DFT results

trigonal CsCrW2O8 in P-3m1, trigonal was studied in r2SCAN+U, where its electron density of states mass equals 4.6 m_e, its effective density of conduction states at 300 K equals 2.4e+20 per cm³, its distance to the next conduction band of its spin equals 0.00 eV, its hole mass equals 4.9 m_e, its hole density of states mass equals 9.3 m_e and its effective density of valence states at 300 K equals 7.1e+20 per cm³.

Within r2SCAN+U, the hexagonal strontium nickelate(11-20) surface (outermost layer O, subsurface SrNiO) is found to have a surface energy of 1.10 J/m².

Within r²SCAN, ZrAu6Ga in C2/m is found to have a volume of 17.7 Å³ per atom.

Within HSEsol, InAl2N3 in Cmc21 is found to have a computed band gap of 3.61 eV.

HfZr5Rh4Cu2 in I4mm was studied in LDA (remark: doubtful: it includes the strain energy of another functional's geometry), where its energy of mixing from Hf3Rh2Cu and Zr3Rh2Cu in the P4/mmm structure equals 3.128 meV/atom.

Within r²SCAN, tetragonal MgIn4 in P4/mmm, tetragonal is found to have a volume of 24.7 Å³ per atom.

monoclinic Cr2O(PO4) in C2/c, monoclinic (at 600 kelvin) was studied in r2SCAN+U, where its cubic forces at classical thermal displacements percent of harmonic equals 20, its four phonon percent of heat carrying phonons scattering equals 33 and its tunnelling percent of conductivity equals 23.

Within r2SCAN+rVV10, a F-43m InP (110)/P2_12_12_1 BaSiO3 (001) stack is found to have a work of separation of 0.47 J/m², a shortest distance across of 2.19 Å and an interface dipole of 1.51 eV.

Within HSE06, rock-salt strontium selenide in Fm-3m, cubic is found to have a computed band gap of 3.10 eV. In the lab, it shows a band gap of 3.81 eV (NaCl type, single crystal, 2 K, indirect, X conduction band to Gamma valence band).

Within r2SCAN+rVV10, La8P3Te3S in R-3m is found to have a volume of 31.6 Å³ per atom.

Within r²SCAN, hexagonal Zr4SnC2Te in P-6m2, hexagonal is found to have a states at Fermi level with spin-orbit coupling of 0.33 per eV per atom.

Within HSE06, I-42d ZnSnP2 (110) on top of I-42d ZnGeAs2 (110) (remark: not checked against measurements) is found to have a valence offset (film less substrate) of -0.40 eV and a conduction offset (film less substrate) of 0.28 eV.

Within r2SCAN with HSE06 band edges, iron on the magnesium site in monoclinic MgSiAsP in Cc, monoclinic (growth conditions giving the lowest defect formation energy) is found to have a formation energy with Fermi level at valence band top (charge +2) of 1.22 eV, a formation energy with Fermi level at valence band top (charge +1) of 0.71 eV, a formation energy with Fermi level at valence band top (charge 0) of 1.12 eV and a formation energy with Fermi level at valence band top (charge -1) of 2.77 eV.

Within r2SCAN+rVV10, the Re (0001)/β-gallia-structured Ga2O3 (010) interface (remark: this method failed a lab check: a work of adhesion's change between two substrates) is found to have a work of separation of 2.40 J/m², a work of adhesion (at most twice the metal's surface energy) of 2.40 J/m² and a contact angle of 105 degrees.

orthorhombic K3AlBi2 in Ibam, orthorhombic was studied in r2SCAN+rVV10, where its nearest neighbours (Al–Bi) equals 2.83 Å and its nearest neighbours (K–Bi) equals 3.50 Å.

TiMo8 in I4/mmm was studied in SG4, where its density of states within about 0.2 eV of the Fermi level equals 0.527 states/eV per atom.

Within vdW-DF3-opt2, LuCo3B2 in P6/mmm is found to have a formation energy of -0.55 eV per atom.

Within r2SCAN+rVV10, monoclinic Ag2HgSnSe2S2 in C2, monoclinic is found to have a field gradient Vzz (S) of 10.7 ×10²¹ V/m², a field gradient's asymmetry (S) of 0.68, a quadrupole coupling size (S) of 18.0 MHz and a highest NQR line (S) of 9.66 MHz.

Cerium on the cadmium site in monoclinic ordered CdSiAs0.5P1.5 in C2, monoclinic was studied in HSE06, where its transition level above valence band (+1/0) equals 1.85 eV and its transition level below conduction band (+1/0) equals 0.06 eV.

FrCl5 in C2/m was studied in r2SCAN+rVV10, where its hole mass (at 19° from a) equals 1.6 m_e, its hole mass (at 19° from the normal to the ab plane) equals 2.8 m_e and its hole mass (along b) equals 6.2 m_e.

amorphous Hf45Si28Mg18Ti9 oxide was studied in r2SCAN+rVV10 (remark: a learned potential made the glass), where its density equals 6.054 g/cm³, its Young's modulus equals 116.185 GPa, its mean coordination of the cations equals 5.277, its mean bond length equals 1.970 Å and its formation energy equals -3.359 eV/atom.

MgHf2C in P63/mmc was studied in r²SCAN (remark: metallic, and in good metals electrons carry most of the heat), where its electronic thermal conductivity by Wiedemann Franz at 300 K equals 37 W/(m K), its bulk over shear modulus equals 1.98, its longitudinal sound speed equals 4.44 km/s, its transverse sound speed equals 2.44 km/s, its mean sound speed equals 2.72 km/s, its Debye temperature equals 308 K and its minimum lattice thermal conductivity equals 0.75 W/(m K).

NbPt2 in Immm (at 600 K) was studied in r²SCAN, where its cubic forces at classical thermal displacements percent of harmonic equals 21, its four phonon percent of heat carrying phonons scattering equals 16 and its tunnelling percent of conductivity equals 2.

tetragonal YGaGe2 in P4/mmm, tetragonal was studied in HSE06, where its volume equals 19.7 Å³ per atom.